First-principles data

C12H12Cl4N2Pt (No. 2) | r2SCAN+rVV10 | avg. Bader vol. (N) 13.0 Å3 | avg. Bader vol. (H) 5.2 Å3 | avg. Bader vol. (Pt) 20.7 Å3 | avg. Bader vol. (C) 10.0 Å3 | avg. Bader vol. (Cl) 30.2 Å3
C8H2Br4S2 (C2/c) | r2SCAN+rVV10 | avg. Bader vol. (C) 10.4 Å3 | avg. Bader vol. (H) 6.1 Å3 | avg. Bader vol. (S) 22.9 Å3 | avg. Bader vol. (Br) 33.9 Å3
SrEuH2I2 (No. 99) | r2SCAN+rVV10 | avg. Bader vol. (Sr) 19.1 Å3 | avg. Bader vol. (Eu) 21.0 Å3 | avg. Bader vol. (H) 11.1 Å3 | avg. Bader vol. (I) 44.7 Å3
Ni5AuGa4 (No. 123) | DFT (r2SCAN) | avg. Bader vol. (Ni) 11.7 Å3 | avg. Bader vol. (Au) 17.6 Å3 | avg. Bader vol. (Ga) 11.7 Å3
Ag2ZnAuF6 (P-1) | DFT (r2SCAN) | avg. Bader vol. (Ag) 18.1 Å3 | avg. Bader vol. (Zn) 8.3 Å3 | avg. Bader vol. (Au) 17.9 Å3 | avg. Bader vol. (F) 12.3 Å3
Pd2Pt3Au (C2/m) | DFT (r2SCAN) | avg. Bader vol. (Pd) 14.5 Å3 | avg. Bader vol. (Pt) 15.8 Å3 | avg. Bader vol. (Au) 16.5 Å3
NiCo3(PO4)4 (No. 6) | r2SCAN+U | avg. Bader vol. (Ni) 8.2 Å3 | avg. Bader vol. (Co) 7.9 Å3 | avg. Bader vol. (P) 2.8 Å3 | avg. Bader vol. (O) 13.7 Å3
C12H15NO (P21) | r2SCAN+rVV10 | avg. Bader vol. (C) 8.5 Å3 | avg. Bader vol. (H) 6.4 Å3 | avg. Bader vol. (O) 17.8 Å3 | avg. Bader vol. (N) 23.3 Å3